Computed values

Hf6CN5 (C2/m, no. 12) | DFT-r2SCAN | unit cell volume: 279.5 Å³ | number of formula units Z: 2
NbCr (Pm-3m, no. 221) | r2SCAN+rVV10 | unit cell volume: 29.17 Å³ | number of atoms in the cell: 2
RbAuBrCl2 (I4/mmm) | HSEsol | unit cell volume: 608.4 Å³ | number of atoms in the cell: 20
CdZn3S3Se (Amm2) | DFT-PBEsol | unit cell volume: 341.3 Å³ | number of atoms in the cell: 16
LaIr3Zn2 (P6/mmm, no. 191) | DFT-r2SCAN | unit cell volume: 104.4 Å³ | number of formula units Z: 1 | volume per atom: 17.40 Å³
Y2BiAlO6 (Fm-3m, no. 225) | DFT-PBE | unit cell volume (Z = 4): 540.2 Å³
Cu3In2GaO6 (C2/m) | r2SCAN+U | unit cell volume (24 atoms): 305.3 Å³
CaLaCu2Ge4 (Amm2, no. 38) | PET-OMat-S (machine-learned potential) | unit cell volume (Z = 2): 320.8 Å³
NbPd4 (I4/m) | DFT-PBEsol | unit cell volume: 149.2 Å³ | number of atoms in the cell: 10
Hf4C3F2 (P-3m1) | r2SCAN+D4 | unit cell volume (Z = 1): 117.6 Å³
Ba2Ni2Ga (C2/c) | DFT-r2SCAN | unit cell volume: 507.2 Å³ | number of formula units Z: 4
ordered NaLiS0.5Se0.5 (P4mm, no. 99) | DFT-PBEsol | unit cell volume (6 atoms): 111.6 Å³
L21 ZrNi2Sn | SCAN | unit cell volume: 242.5 Å³ | number of atoms in the cell: 16 | volume per atom: 15.15 Å³
RhNiSiGe3 (Cm) | DFT-r2SCAN | unit cell volume: 187.0 Å³ | number of atoms in the cell: 12
K2NiF4-type Sr2ZrO4 | DFT-r2SCAN | unit cell volume: 216.4 Å³ | number of formula units Z: 2
Cd6S3SeTe2 (C2/m, no. 12) | PET-OMat-S (machine-learned potential) | unit cell volume (Z = 2): 576.7 Å³
NaScSn2O6 (R3, no. 146) | MACE-MPA-0 (machine-learned potential) | unit cell volume (hexagonal axes): 374.9 Å³ | number of atoms in the cell: 30
Ta2PtAl3 (R-3m, no. 166) | r2SCAN+SOC | unit cell volume (hexagonal axes, Z = 3): 277.3 Å³
ordered Sr0.5Ca0.5Co2GaB (C2, no. 5) | DFT-PBEsol | unit cell volume (20 atoms): 292.8 Å³
Sc2SnC (R-3m, no. 166) | SevenNet-0 (machine-learned potential) | unit cell volume (hexagonal axes, 12 atoms): 221.3 Å³ | volume per atom: 18.44 Å³
ZrSn2N4 (Pm, no. 6) | DFT-PBE | unit cell volume: 241.3 Å³ | number of formula units Z: 2 | volume per atom: 17.24 Å³
TiF4 (I4/mmm, no. 139) | DFT (LDA) (remark: doubtful: it relaxed to a cell whose proportions differ from the given one's by over 8%) | unit cell volume: 111.3 Å³ | number of atoms in the cell: 10
BaCaSb (I4/mmm) | DFT-r2SCAN | unit cell volume (12 atoms): 454.1 Å³ | volume per atom: 37.84 Å³
Ag2CuBrCl2 (Cmc21, no. 36) | r2SCAN+rVV10 | unit cell volume: 541.9 Å³ | number of atoms in the cell: 24